Simulation summary

| formula | symmetry | theory | result |
|---|---|---|---|
| zircon-type terbium arsenate | - | r2SCAN shifted to the HSE06 gap | zero-frequency electronic refractive index 1.79; high-frequency relative permittivity 3.21; RI at 589 nm 1.81; long-wavelength Δn 0.088; birefringence at 589 nm 0.091; Abbe number 58 |
| C18H24CuN12O10V2 | P-1 | r2SCAN+rVV10 shifted to the HSE06 gap | zero-frequency electronic refractive index 1.70; high-frequency relative permittivity 2.89; RI at 589 nm 1.73; long-wavelength Δn 0.050; birefringence at 589 nm 0.055; Abbe number 41 |
| La3N2Sb | Pmmn | r2SCAN shifted to the HSE06 gap + SOC | zero-frequency electronic refractive index 3.57; high-frequency relative permittivity 12.8; RI at 589 nm 3.75; long-wavelength Δn 0.994; birefringence at 589 nm 0.263; direct absorption edge (α = 1 μm⁻¹) 0.36 eV |
| CsErSe2 | R-3m | r2SCAN+rVV10 shifted to the HSE06 gap | zero-frequency electronic refractive index 2.29; high-frequency relative permittivity 5.23; RI at 589 nm 2.43; long-wavelength Δn 0.062; birefringence at 589 nm 0.087; Abbe number 11 |